tetragonal TiSb2(110) contact to cubic GeTe(100) | r²SCAN+rVV10 with HSE06 band edges (remark: this method failed a lab check: a barrier's change between two metals on one substrate) | n-SBH 0.47 eV | p-SBH -0.18 eV
interface between Ni and CdS(0001) | r²SCAN with HSE06 band edges (remark: this method failed a lab check: a barrier's change between two contacts on one III–V crystal; this method failed a lab check: a barrier's change between two nitrides or other such compounds on Si or Ge) | n-SBH 0.29 eV | p-SBH 1.87 eV [observed: Ni on CdS: Schottky barrier for electrons 0.45 eV (300 K)]
interface between RuGa and In2AsP(001) | r²SCAN with HSE06 band edges (remark: this method failed its lab check) | n-SBH 0.03 eV | p-SBH 0.72 eV
Sn(100)–monolayer ZrSe3 interface | r²SCAN+rVV10 with HSE06 band edges (remark: the sheet didn't stay whole; this method failed a lab check: a barrier's change between two contacts, against spectra) | n-SBH 0.528 eV | p-SBH 0.696 eV
Fm-3m NbN(100) on I222 Ag2BaSnS4(001) | r²SCAN+rVV10 with HSE06 band edges (remark: this method failed a lab check: a barrier's change between two metals on one substrate) | n-SBH 0.0592 eV | p-SBH 1.26 eV
tetragonal CoPt(001) contact to cubic ZnAl2O4(100) | r²SCAN+rVV10 with HSE06 band edges (remark: this method failed a lab check: a barrier's change between two metals on one substrate) | n-SBH 2.42 eV | p-SBH 3.62 eV
CrB on BP(110) | r²SCAN with HSE06 band edges (remark: this method failed its lab check) | n-SBH 1.11 eV | p-SBH 0.84 eV
interface between Pt2Si and SiGe(110) | r²SCAN with HSE06 band edges | n-SBH 0.89 eV | p-SBH 0.14 eV
cubic MgPd(110) contact to tetragonal AgGaS2(110) | r²SCAN+rVV10 with HSE06 band edges (remark: this method failed a lab check: a barrier's change between two metals on one substrate) | n-SBH 0.76 eV | p-SBH 1.51 eV
interface between Y and SiGe(100) | r²SCAN with HSE06 band edges | n-SBH 0.232 eV | p-SBH 0.802 eV
interface between BaGe and 4H-SiC(000-1) | r²SCAN with HSE06 band edges (remark: this method failed its lab check) | n-SBH 1.64 eV | p-SBH 1.50 eV
P63/mmc Ta2GaC(0001) on P6/mmm Li3N(10-10) | r²SCAN+rVV10 with HSE06 band edges (remark: this method failed a lab check: a barrier's change between two metals on one substrate) | n-SBH 0.236 eV | p-SBH 1.77 eV
P63/mmc C(0001) on Fm-3m HfO2(111) | r²SCAN+rVV10 with HSE06 band edges (remark: this method failed a lab check: a barrier's change between two metals on one substrate) | n-SBH 1.83 eV | p-SBH 3.60 eV [observed: the interface of C with HfO2: conduction band offset 2.7 eV (in size, 120 C ALD film on H-terminated diamond), valence band offset 2.6 eV (C's edge is the higher, 120 C ALD film on H-terminated diamond)]
interface between HfC and ZnO(0001) | r²SCAN with HSE06 band edges (remark: this method failed its lab check) | n-SBH -0.45 eV | p-SBH 2.95 eV
Mg(0001)/rutile-type MgF2(101) | r²SCAN+rVV10 with HSE06 band edges | n-SBH 2.09 eV
interface between ScZn and 6H-SiC(000-1) | r²SCAN with HSE06 band edges (remark: this method failed its lab check) | n-SBH 0.78 eV | p-SBH 2.13 eV